Simulation summary

formula & symmetry & functional & L* & colour parameter a* & b* coordinate in CIELAB colour space & C*ab \\
\hline
YAg₄Al₂ & I4/mmm, #139 & DFT-r2SCAN & 79 & -2 & -4 & 5 \\
Sn₂SbSe₃ & Immm, #71 & r2SCAN+rVV10 & 87 & -4 & 0.00 & 4 \\
ordered Ta₀.₅Nb₂.₅Mo₂ & P4/mmm, #123 & DFT-r2SCAN & 80 & 2 & 0.00 & 2 \\
Sr2MgPd4Sn3 & P-4m2 & DFT-r2SCAN & 81 & 3 & 13 & 13 \\
C36 MgNi₂ & P6₃/mmc, #194 & DFT-r2SCAN & 83 & 0.00 & 6 & 6 \\
SrSbSe₂F & P4/nmm, #129 & r2SCAN+rVV10 & 75 & -4 & 0.00 & 4 \\
NiIr₃Sb₈ & P2/m, #10 & DFT-r2SCAN & 73 & 1 & -3 & 3 \\
La6GaSi2 & Immm & DFT-r2SCAN & 80 & -1 & 2 & 2 \\